Calculated properties

At the DFT (r2SCAN) level, MgO4SrZn2 in #121 shows a volume per atom of 13 Å3/atom.